Simulation summary

r²SCAN run on IrNi2Sr [Pmmn] finished: unscreened free-carrier plasma energy ħω_p = 2.52 eV, lowest of the three principal unscreened plasma energies = 0.63 eV, energy of the lowest-lying plasmon = 8.22 eV, plasmonic FOM (−Re ε/Im ε) at 633 nm = 0.23, absorptance averaged over the solar spectrum in the opaque limit = 45 %, daylight transmittance of a 10 nm film = 29 %